First-principles data

Task: estimate the HSE06 result for monoclinic FeMnO3 (P2_1/m) (at 4 GPa).
Answer: largest local magnetic moment (spin contribution) 3.684 μ_B